{"formula": "Ca1 Pd4 Si2", "sg": "P42/mnm, tetragonal", "xc": "r²SCAN", "conventional cell volume (Z = 2) [Å³]": 228.6}
{"formula": "XeF4", "sg": "I4/m", "xc": "PET-OMAD-S+D3(BJ) (machine-learned potential)", "volume of the conventional unit cell (Z = 2) [Å³]": 158.9, "volume per atom [Å³]": 15.89}
{"formula": "rock salt germanium monosulfide", "sg": "Fm-3m, cubic", "xc": "PBEsol", "cell volume V [Å³]": 152.1, "number of atoms in the cell": 8}
{"formula": "B1 Cl2 Sc2", "sg": "P-3m1, trigonal", "xc": "r2SCAN+rVV10", "volume of the unit cell (5 atoms) [Å³]": 95.25, "volume per atom [Å³]": 19.05}
{"formula": "cadmium metasilicate (CdSiO3)", "sg": "P21/c, monoclinic", "xc": "revPBE+D3", "unit-cell volume (Z = 12) [Å³]": 775.2}
{"formula": "O12 Ru3 Sr4", "sg": "Pmn21, orthorhombic", "xc": "r²SCAN", "unit cell volume (76 atoms) [Å³]": 970.5}
{"formula": "Mg3 S2 Se1", "sg": "I-4m2, tetragonal", "xc": "PET-OMat-S (machine-learned potential)", "volume of the unit cell [Å³]": 292.0, "number of formula units Z": 2, "volume per atom [Å³]": 24.33}
{"formula": "ordered Mg0.5Zn0.5O", "sg": "R-3m, rhombohedral", "xc": "LDA+U", "conventional cell volume (hexagonal axes) [Å³]": 104.1, "number of atoms in the cell": 12, "volume per atom [Å³]": 8.675}
{"formula": "As1 Cu3 Se4", "sg": "P-43m, cubic", "xc": "LDA", "cell volume V [Å³]": 163.8, "number of formula units Z": 1}
{"formula": "mercury sulfide (HgS)", "sg": "P63mc, hexagonal", "xc": "PBE", "unit cell volume [Å³]": 216.2, "number of atoms in the cell": 8}
{"formula": "Cu3 Ga3 Se2 Te4", "sg": "Cc, monoclinic", "xc": "r2SCAN+rVV10", "cell volume [Å³]": 1201, "number of atoms in the cell": 48, "volume per atom [Å³]": 25.03}
{"formula": "S3 Sn5 Te2", "sg": "Immm, orthorhombic", "xc": "PBEsol", "unit cell volume [Å³]": 531.5, "number of formula units Z": 2, "volume per atom [Å³]": 26.58}